Computed values

crystal, symmetry, method, volume after relaxation with a machine learning potential [A^3/atom], ML-potential energy of formation for structures optimised with the same potential [eV per atom], energy relative to competing phases from a machine-learning potential at its own optimized geometries [meV/atom]
monoclinic bismuth zinc telluride (Bi2Zn2Te5), P2/m, "the learned potential PET-MAD, at its own relaxed structure and not DFT's", 33.34, -0.376, 50
monoclinic Au1 Mg1 S4 Sc1 Si1, P21/c, "the learned potential PET-MAD, at its own relaxed structure and not DFT's", 20.44, -1.271, 69